Calculated properties

Cs2PbHgCl6 (space group Fm-3m)
functional: PET-MAD-S 1.6+D3(BJ) (machine-learned potential)
unit-cell volume (40 atoms): 1301 Å³

LaSeO3F (space group P-1)
functional: SevenNet-0 (machine-learned potential)
unit-cell volume (12 atoms): 238.9 Å³

BaAuSbTe₃ (space group No. 11)
functional: r2SCAN+rVV10
unit-cell volume (12 atoms): 394.8 Å³

ZrTaB₂ (space group No. 123)
functional: PBEsol
unit-cell volume: 51.72 Å³
number of atoms in the cell: 4

LiEuSn (space group No. 186)
functional: PBE+U
unit-cell volume: 667.2 Å³
number of formula units Z: 8

SrCaSe₄ (space group No. 65)
functional: PBEsol
unit-cell volume (12 atoms): 329.1 Å³

V2Mo3O14 (space group Pmn21)
functional: r2SCAN+U
unit-cell volume (38 atoms): 516.0 Å³
volume per atom: 13.58 Å³

PdNiSi₂ (space group No. 26)
functional: PBEsol
unit-cell volume (Z = 2): 105.3 Å³

SnGe (space group No. 194)
functional: GFN1-xTB (tight binding)
unit-cell volume: 85.57 Å³
number of atoms in the cell: 4

ScIn₃Se₄Te₂ (space group No. 8)
functional: rev-vdW-DF2
unit-cell volume (20 atoms): 587.7 Å³

RbScSe₄ (space group No. 125)
functional: r2SCAN+rVV10
unit-cell volume (12 atoms): 310.0 Å³
volume per atom: 25.83 Å³

Nb₂SSe₃ (space group No. 156)
functional: PBE+D3(BJ)
unit-cell volume (6 atoms): 123.7 Å³

Nb₂PdSe₄ (space group No. 12)
functional: PBEsol
unit-cell volume (Z = 2): 268.5 Å³

Li₃ScCl₆ (space group No. 5)
functional: r2SCAN
unit-cell volume: 1665 Å³
number of formula units Z: 8

AgAlGeS4 (space group P1)
functional: PET-MAD-S 1.6 (machine-learned potential)
unit-cell volume: 478.3 Å³
number of atoms in the cell: 21

Co2ZnGe (space group P4/mmm)
functional: r2SCAN+rVV10
unit-cell volume: 45.46 Å³
number of formula units Z: 1

AuMg (space group P63/mmc)
functional: PBE
unit-cell volume: 85.23 Å³
number of formula units Z: 2

Ti₃VO₈ (space group No. 8)
functional: PBEsol
unit-cell volume (Z = 2): 279.1 Å³
volume per atom: 11.63 Å³

LiAlS₂ (space group No. 164)
functional: PET-MAD-S 1.6 (machine-learned potential)
unit-cell volume (4 atoms): 63.70 Å³

Sc₂TiCrC₄ (space group No. 71)
functional: r2SCAN
unit-cell volume (Z = 2): 173.8 Å³
volume per atom: 10.86 Å³

InGaAsSb (space group P3m1)
functional: PET-OMat-S (machine-learned potential)
unit-cell volume: 120.8 Å³
number of formula units Z: 1

Ta₃Nb₂Pt (space group No. 65)
functional: r2SCAN
unit-cell volume (12 atoms): 208.6 Å³

ThIr2B2C (space group I4/mmm)
functional: r2SCAN
unit-cell volume (12 atoms): 155.4 Å³

NdVO3 (space group Pm-3m)
functional: PBEsol
unit-cell volume (Z = 1): 55.06 Å³

HoNiIn₂ (space group No. 63)
functional: r2SCAN
unit-cell volume: 325.0 Å³
number of formula units Z: 4

ScMgZn6 (space group Amm2)
functional: r2SCAN
unit-cell volume: 255.8 Å³
number of atoms in the cell: 16

Ag₃In₈Ga (space group No. 89)
functional: PBEsol
unit-cell volume (Z = 1): 264.5 Å³
volume per atom: 22.04 Å³

AlBNP (space group No. 187)
functional: LDA
unit-cell volume: 55.52 Å³
number of atoms in the cell: 4
volume per atom: 13.88 Å³

V₉Cu (space group No. 65)
functional: PET-OMat-S (machine-learned potential)
unit-cell volume: 265.8 Å³
number of atoms in the cell: 20
volume per atom: 13.29 Å³

RbK₂H₂F (space group No. 139)
functional: MS1
unit-cell volume: 278.0 Å³
number of formula units Z: 2

CsYI₃ (space group No. 194)
functional: r2SCAN+rVV10
unit-cell volume: 424.3 Å³
number of atoms in the cell: 10

MoW₂Co (space group No. 40)
functional: SevenNet-0 (machine-learned potential)
unit-cell volume: 237.0 Å³
number of formula units Z: 4